Calculated properties

Compound & Symmetry & Method & λ at the reflectance dip [nm] & Reflectance at the local minimum of the reflection spectrum [%] \\
\hline
ordered Hf$_{0.25}$Zr$_{0.75}$P & Pm$\bar{3}$m & r2SCAN & 580 & 34 \\
La$_6$CoRh$_2$Ir & R3 & r2SCAN & 420 & 49 \\
Ca$_2$Pt & P$\bar{6}$2m & r2SCAN & 390 & 29 \\
Ta$_2$Ru$_5$Rh & Pbam & r2SCAN & 540 & 52 \\
La2Pt4Zn3Al & P-4m2 & r2SCAN & 510 & 45 \\
Sr$_4$Pt$_2$Ag & R$\bar{3}$m & r2SCAN & 450 & 36 \\
TiPd3Be2 & P4/mmm & r2SCAN & 470 & 48 \\
ScMoB$_3$ & Cmcm & r2SCAN & 400 & 42 \\
NbWMo2 & P4/mmm & r2SCAN & 550 & 54 \\
La$_2$SnN & Cccm & r2SCAN+rVV10 & 470 & 32 \\
B2 GdRh & - & r2SCAN & 510 & 36 \\
Sc$_3$Zr$_2$ & C2/c & r2SCAN & 720 & 53 \\
SrMgAgZn & R3m & r2SCAN & 400 & 45 \\
Au$_2$TiAl & P4/mmm & r2SCAN & 720 & 50 \\
FeCo$_3$ & Imma & r2SCAN & 630 & 50 \\
Sr$_2$Ag$_4$SnGe$_3$ & P$\bar{4}$m2 & r2SCAN & 490 & 32 \\
AuAl & P2$_1$/m & r2SCAN & 520 & 58 \\